PBEsol gives Co4NbZrSi4 (C2/m) a theoretical density of 6.901 g/cm3, an average distance from each atom to its closest neighbor of 2.322 Å, an a-axis lattice constant of 10.29 Å, a b-axis length of 3.645 Å, a lattice constant c of 7.301 Å and a lattice angle β of the conventional cell of 110.7 deg.

PBEsol gives tetragonal Li$_{3}$Sn$_{2}$ (No. 139) (wavelength: 800, thickness: 10) a CIELAB yellow-blue coordinate b* of 7, a C* value in CIELAB colour space of 7, a flat-surface absorptance averaged over the solar spectrum of 26 %, a T$_{vis}$ (daylight, 10 nm thick film) of 29 %, a spectral bandwidth of optical hyperbolicity of 0.28 eV and a reflectance difference between polarizations at 800 nm of 49 points.